DFT results

r2SCAN+rVV10 run on BaGeTe2 (C2/c) finished: field gradient Vzz (Ba) = 3.80 ×10²¹ V/m², field gradient's asymmetry (Ba) = 0.95, quadrupole coupling size (Ba) = 21.7 MHz, highest NQR line (Ba) = 12.4 MHz, field gradient Vzz (Ge) = 7.95 ×10²¹ V/m², field gradient's asymmetry (Ge) = 0.09
DFT (r2SCAN) run on amorphous Si58Nb30Zr7Ti5 oxide (remark: a learned potential made the glass) finished: static dielectric constant = 8.191
DFT (r2SCAN) run on Ca2BiInO6 (R-3) finished: vibrational free energy (50 K) = 56 meV/atom, vibrational free energy (100 K) = 54 meV/atom, vibrational free energy (200 K) = 42 meV/atom, vibrational free energy (298 K) = 23 meV/atom, vibrational free energy (600 K) = -76 meV/atom, vibrational free energy (1000 K) = -264 meV/atom
r2SCAN+rVV10 with HSE06 band edges run on SrIn2Se4 (Fddd), La_{Sr}, Wyck. 8a, frac. coords. 0.12 0.12 0.12, most defect-favoring growth limit (remark: further charges may be stable) finished: formation energy with Fermi level in mid gap = -0.14 eV
hybrid DFT (HSE06) run on Si2Te3 (P-31m), 2D sheet, thickness of 3 layers finished: density of states within about 0.2 eV of the Fermi level = 0.297 states/eV per atom
r2SCAN+rVV10 with HSE06 band edges run on HgIn4P4S (R3m), Hg on In's site, site 3a at 0 0 0.6, in the growth that favours it most finished: formation energy with Fermi level in mid gap = 0.86 eV
DFT (r2SCAN) run on Li3Ca2YbPb3 (P-6m2) finished: formation energy = -0.60 eV per atom
DFT (r2SCAN) run on AgTa3S6 (P63/mcm) finished: interband ε2 (0.5 eV) = 3.6, interband ε2 (0.75 eV) = 1.8, interband ε2 (1 eV) = 1.5, interband ε2 (1.25 eV) = 1.7, interband ε2 (1.5 eV) = 1.8, interband ε2 (2 eV) = 1.5